DFT results

rev-vdW-DF2 run on PbSnO₂ (space group P2₁/m), nanosheet, 2L finished: energy of cleavage = 0.35 J m⁻²
PET-OMAD, Reuss's bound at 300 K (on a structure that the potential relaxed and DFT didn't) run on Nb₂SnB (space group P6₃/mmc) finished: MLFF Reuss bound on the bulk modulus at T = 300 K = 138 GPa